At the r2SCAN meta-GGA level, SnPO3F (P1) shows a density ρ of 3.54 g/cm^3 and a crystal binding energy relative to isolated atoms of 4.89 eV atom⁻¹. According to HSE06 hybrid DFT, perovskite KMgF3 (Pm-3m) has a theoretical E_g of 9.5 eV. According to HSE06 hybrid DFT, ReTcTe4 (P-1) has a theoretical E_g^dir of 0.93 eV. At the r2SCAN meta-GGA level, Sc4CuAu3 (Im-3m) (remark: doubtful: the cell and its end members may not have kept one structure) shows an energy relative to the composition-weighted average of ScAu and ScCu in their Pm-3m forms of -3.159 meV/atom.